Calculated properties

r2SCAN run on ZnBeO2 in I-42d finished: unit cell volume (16 atoms) = 144.0 Å³